When Ir8Te5S7 (space group P1) is calculated with r²SCAN, the volume of the unit cell is 376.9 Å³, the number of formula units Z is 1 and the volume per atom is 18.84 Å³.
We ran PBE+D4 on anticotunnite sodium monosulfide and found that its volume of the unit cell (12 atoms) is 252.7 Å³.
We ran r²SCAN on BaYCuSe3 (space group P21/m) and found that its volume of the unit cell (12 atoms) is 326.0 Å³.
When Pb2MgSeTe2 (space group I4/mmm) is calculated with PBEsol, the volume of the unit cell is 360.3 Å³ and the number of formula units Z is 2.
When Au2Cu (space group Cmmm) is calculated with r²SCAN, the volume of the unit cell (12 atoms) is 188.1 Å³.
When KTlSnF6 (space group P3m1) is calculated with AM05, the volume of the unit cell is 153.4 Å³ and the number of formula units Z is 1.
We ran r2SCAN+rVV10 on Ag2HgGeTe2Se2 (space group C2) and found that its volume of the unit cell is 454.6 Å³, its number of atoms in the cell is 16 and its volume per atom is 28.41 Å³.
We ran r²SCAN on Mg2HfO4 (space group Fd-3m) and found that its volume of the unit cell (Z = 8) is 632.1 Å³.
We ran SevenNet-0 (machine-learned potential) on MgCuSTe (space group Cc) (remark: doubtful: it relaxed to a cell whose proportions differ from the given one's by over 8%) and found that its volume of the unit cell is 389.9 Å³ and its number of formula units Z is 4.
When orthorhombic perovskite bismuth indate (space group Pna2_1) is calculated with r2SCANh, the volume of the unit cell is 281.0 Å³ and the number of atoms in the cell is 20.
We ran r²SCAN on MgAu8 (space group P-31m) and found that its volume of the unit cell (Z = 2) is 315.2 Å³.
We ran MACE-MPA-0+D3(BJ) (machine-learned potential) on LiBi8InTe14 (space group P2/m) and found that its volume of the unit cell is 781.4 Å³ and its number of atoms in the cell is 24.
When seligmannite PbCuAsS3 is calculated with HSE06, the volume of the unit cell (Z = 4) is 564.7 Å³.
We ran MACE-MPA-0 (machine-learned potential) on alpha-quartz germanium(IV) oxide and found that its volume of the unit cell is 129.3 Å³, its number of atoms in the cell is 9 and its volume per atom is 14.37 Å³.
When ordered GaAs0.6Sb0.4 (space group Imm2) is calculated with PET-MAD-S 1.6 (machine-learned potential), the volume of the unit cell (20 atoms) is 502.6 Å³ and the volume per atom is 25.13 Å³.
When PbBi (space group Fm-3m) is calculated with PBE, the volume of the unit cell is 279.1 Å³ and the number of formula units Z is 4.
When K2PbSnCl6 (space group P4/mmm) is calculated with PET-OMat-S (machine-learned potential), the volume of the unit cell (Z = 1) is 359.6 Å³.
When K2CaH4 (space group I4/mmm) is calculated with HSE06, the volume of the unit cell is 276.0 Å³ and the number of formula units Z is 2.
When Zr4SSe4Te3 (space group Pm) is calculated with rVV10, the volume of the unit cell is 329.3 Å³ and the number of formula units Z is 1.
We ran PBEsol on Ag2CuAsS4 (space group I-4) and found that its volume of the unit cell is 325.1 Å³ and its number of atoms in the cell is 16.
We ran MACE-MPA-0 (machine-learned potential) on disilver oxide (space group Fm-3m) and found that its volume of the unit cell is 191.0 Å³ and its number of atoms in the cell is 12.
When ZrCu4Sn (space group F-43m) is calculated with PBEsol, the volume of the unit cell (24 atoms) is 348.4 Å³.
We ran r2SCAN+rVV10 on CaBiI (space group P4/nmm) and found that its volume of the unit cell (6 atoms) is 193.5 Å³ and its volume per atom is 32.25 Å³.
We ran HSE06 on Sc3VC2P2 (space group P-3m1) and found that its volume of the unit cell is 225.5 Å³ and its number of atoms in the cell is 16.